Within r2SCAN, orthorhombic NaZrO4B (space group Pnma, No. 62) is found to have an electronic permittivity of 3.19, a lowest optical vibration at Γ of -9 cm⁻¹ and a highest vibration at Γ, with the longitudinal shift of 1388 cm⁻¹.
monoclinic VNbHgO6 (space group Cm, No. 8) was studied in r2SCAN, where its electronic permittivity equals 5.32.